ZrSn2S5Se (space group Cm) was studied in r2SCAN+rVV10, where its conventional cell volume (Z = 2) equals 427.8 Å³ and its volume per atom equals 23.77 Å³. Within DFT (r2SCAN), CoWP2 (space group P63/mmc, no. 194) is found to have a unit-cell volume of 104.6 Å³, a number of atoms in the cell of 8 and a volume per atom of 13.07 Å³. Within DFT (PBEsol), LaPd2In (space group R-3m) is found to have a unit cell volume (hexagonal axes) of 258.5 Å³ and a number of formula units Z of 3. rubidium triiodide (RbI3) (space group Cmcm, no. 63) was studied in rev-vdW-DF2, where its unit cell volume (16 atoms) equals 741.0 Å³. Within MACE-MPA-0 (machine-learned potential), In2Ga3AlAsP5 (space group Cm, no. 8) is found to have a unit cell volume of 555.6 Å³, a number of atoms in the cell of 24 and a volume per atom of 23.15 Å³. Within AM05, SrPtZn (space group Pnma) is found to have a unit cell volume (12 atoms) of 256.3 Å³. Sc2In4O9 (space group P-3c1) was studied in r2SCAN+U, where its unit cell volume equals 372.3 Å³ and its number of formula units Z equals 2. gallium phosphide (GaP) was studied in PET-MAD-S 1.6 (machine-learned potential), where its conventional cell volume (8 atoms) equals 161.8 Å³ and its volume per atom equals 20.22 Å³. TaVN2 (space group P-6m2, no. 187) was studied in PET-OMAD-S (machine-learned potential), where its volume of the unit cell (4 atoms) equals 38.35 Å³. Mg3YLu2Ir2Au (space group Amm2, no. 38) was studied in DFT (r2SCAN), where its cell volume V (18 atoms) equals 367.5 Å³. Within optB88-vdW, BaMgAl3 (space group I-4m2, no. 119) is found to have a conventional cell volume (Z = 2) of 255.5 Å³. Ba2TiGeO6 (space group P4/mmm, no. 123) was studied in DFT (LDA), where its unit-cell volume (10 atoms) equals 119.7 Å³.